{"formula": "Li3DySb2", "sg": "P-3m1", "case": "H interstitial (H_i), in the growth that favours it most", "xc": "r²SCAN with HSE06 band edges", "formation energy with Fermi level in mid gap [eV]": 1.45}
{"formula": "Ti2NbHgB4", "sg": "P-6m2", "xc": "DFT-PBEsol", "calculated band gap [eV]": 0.00}
{"formula": "La2Ru", "sg": "Pnma", "xc": "DFT-r2SCAN", "formation energy [eV/atom]": -0.28}
{"formula": "ScMo3B4", "sg": "Amm2", "xc": "DFT-r2SCAN", "unscreened plasma energy of free electrons [eV]": 3.94, "least unscreened plasma energy over polarisations [eV]": 3.72, "lowest plasmon [eV]": 22.61, "plasmonic quality −ε1/ε2 at 633 nm": 0.03, "sunlight absorbed by an opaque piece [%]": 41, "daylight through a 10 nm film [%]": 22}
{"formula": "VWRuPt", "sg": "Pmmm", "xc": "DFT-r2SCAN", "field gradient Vzz (V) [×10²¹ V/m²]": 2.45, "field gradient's asymmetry (V)": 0.52, "quadrupole coupling size (V) [MHz]": 3.08, "highest NQR line (V) [MHz]": 0.641, "field gradient Vzz (W) [×10²¹ V/m²]": -1.55}
{"formula": "ZrTaNb2N4", "sg": "P4mm", "xc": "PET-OMat-S (machine-learned potential)", "lowest optical phonon at the zone centre (negative if imaginary) [cm⁻¹]": 64.72}
{"formula": "GaAlB2As4", "sg": "P1", "xc": "PET-OMat-S (machine-learned potential)", "volume [Å³/atom]": 18.7}
{"formula": "ordered MgTe0.5S0.5", "sg": "R3m", "case": "positive charge carriers (holes)", "xc": "r²SCAN+SOC", "Seebeck coefficient at 900 K (doping 1e+18 per cm³) [μV/K]": 612, "Seebeck coefficient at 900 K (doping 1e+19 per cm³) [μV/K]": 414, "Seebeck coefficient at 900 K (doping 1e+20 per cm³) [μV/K]": 219, "Seebeck coefficient at 900 K (doping 1e+21 per cm³) [μV/K]": 73}
{"formula": "Ti4Pt3", "sg": "R-3", "case": "neutral H interstitial (H_i), 28-atom cell", "xc": "DFT-HSE06", "density of states within about 0.4 eV of the Fermi level [states/eV per atom]": 0.646}
{"formula": "tetragonal Ba2ZrO4(001)/trigonal Te(10-10)", "xc": "r²SCAN+rVV10", "work of separation [J/m²]": 0.453, "shortest distance across [Å]": 2.03, "interface dipole [eV]": -1.62}
{"formula": "AgTeOF5", "sg": "C2/c", "xc": "DFT-r2SCAN", "calculated band gap [eV]": 1.55}
{"formula": "NaLa(CO3)2", "sg": "Pmc21", "xc": "DFT-r2SCAN", "remark": "signs depend on the cell's orientation", "electrons' part of the Pockels coefficient (r42) [pm/V]": 1.09, "electrons' part of the Pockels coefficient (r23) [pm/V]": 0.96, "electrons' part of the Pockels coefficient (r51) [pm/V]": -0.76, "electrons' part of the Pockels coefficient (r13) [pm/V]": -0.65, "electrons' part of the Pockels coefficient (r33) [pm/V]": -0.10}
{"formula": "NbBe2C2", "sg": "P63/mmc", "case": "spin-orbit: if heavy", "xc": "DFT-r2SCAN", "logarithmic mean energy of the phonons that couple [meV]": 27.9, "London penetration depth without defects in r2SCAN, with any correction for spin-orbit coupling [nm]": 78, "coherence length without defects in r2SCAN, with any correction for spin-orbit coupling [nm]": 7, "spread of the superconducting gap over the Fermi surface in r2SCAN, with any correction for spin-orbit coupling [%]": 40, "product of λ and the phonons' mean square energy in r2SCAN, with any correction for spin-orbit coupling [meV²]": 1863}
{"formula": "Ba3ThTe7", "sg": "Imm2", "xc": "r²SCAN's bands fitted to HSE06's (with spin-orbit coupling)", "band gap of the bands used, in HSE06 with spin-orbit coupling [eV]": 0.66}
{"formula": "sodalite-type Ca4Al6O12S", "sg": "I-43m", "case": "electrons in the conduction band", "xc": "HSE06+SOC", "Seebeck coefficient at 300 K (doping 1e+18 per cm³) [μV/K]": -389, "Seebeck coefficient at 300 K (doping 1e+19 per cm³) [μV/K]": -199, "Seebeck coefficient at 300 K (doping 1e+20 per cm³) [μV/K]": -61}
{"formula": "MgCrPt2", "sg": "P4/mmm", "case": "(111) surface", "xc": "DFT-r2SCAN", "remark": "on (111), with the saddle 0.39 eV below the gas", "barrier to splitting gaseous CO2 in r2SCAN [eV]": 0.00}
{"formula": "interface between W(110) and CaTiO3(100)", "xc": "r²SCAN+rVV10", "spacing [Å]": 1.44}
{"formula": "ScSiTe3", "sg": "R-3", "xc": "r²SCAN+rVV10", "net magnetic moment [μB/atom]": 0.00}
{"formula": "CaLaGaO4", "sg": "Pnma", "case": "at 300 K", "xc": "DFT-r2SCAN", "lattice thermal conductivity (a) [W/(m K)]": 5.0, "lattice thermal conductivity (b) [W/(m K)]": 8.1, "lattice thermal conductivity (c) [W/(m K)]": 6.8}
{"formula": "C24H20BNa", "sg": "I-42m", "xc": "DFT-r2SCAN", "remark": "signs depend on the cell's orientation", "second-harmonic coefficient (d14) [pm/V]": 0.26}
{"formula": "amorphous La77Lu23 oxide", "xc": "r²SCAN+rVV10", "remark": "a learned potential made the glass", "electronic dielectric constant": 4.23, "static dielectric constant": 23.9}
{"formula": "orthorhombic Si2N2O(110)/hexagonal CaIn2P2(0001)", "xc": "r²SCAN+rVV10", "work of separation [J/m²]": 1.58, "shortest distance across [Å]": 2.11, "interface dipole [eV]": 1.16}
{"formula": "FeRhO2(SO4)", "sg": "P21/m", "xc": "r²SCAN+U+rVV10", "volume [Å³/atom]": 10.7}
{"formula": "BaCuSeS", "sg": "Cmce", "xc": "DFT-r2SCAN", "volume [Å³/atom]": 23.3}
{"formula": "Ba2SrCaS4", "sg": "P2/m", "xc": "DFT (LDA)", "calculated band gap [eV]": 2.08}
{"formula": "C18H18N2O", "sg": "P-1", "xc": "r²SCAN+rVV10", "electron mass (at 7° from a) [m_e]": 2.5, "electron mass (at 20° from [011]) [m_e]": 5.2, "electron mass (at 11° from [01−1]) [m_e]": 15}
{"formula": "C28H20N4O10", "sg": "P-1", "xc": "r²SCAN+rVV10", "formation energy [eV/atom]": -0.24}
{"formula": "CrTiMoO6", "sg": "P42nm", "case": "at 300 K", "xc": "r²SCAN+U", "median free path (heat carriers) [nm]": 21, "median speed (heat carriers) [km/s]": 4.2, "median lifetime (heat carriers) [ps]": 3.6}
{"formula": "BaCu2In", "sg": "R-3m", "xc": "DFT-r2SCAN", "absorption of a small sphere in water (400 to 700 nm) [μm²/μm³]": 33, "absorption of a small sphere in water (700 to 1350 nm) [μm²/μm³]": 6.4}
{"formula": "Fe4In2O9", "sg": "P-3c1", "xc": "DFT-HSE06", "calculated least direct gap [eV]": 3.48}
{"formula": "Mn2FeAuN", "sg": "P4/mmm", "xc": "DFT-r2SCAN", "log moment slope with log volume": 0.54, "hydrostatic bulk modulus [GPa]": 161}
{"formula": "Pd2HfSb", "sg": "P63/mmc", "xc": "DFT-r2SCAN", "reflectance (450 nm) [%]": 42, "reflectance (550 nm) [%]": 48, "reflectance (633 nm) [%]": 47, "reflectance (650 nm) [%]": 47}